{"compound": "In4Al2NSb3As2", "space_group": "No. 6", "method": "PBEsol", "bulk modulus [GPa]": 57}
{"compound": "Li6MnV2O6", "space_group": "No. 164", "method": "r2SCAN+U", "bulk modulus [GPa]": 121}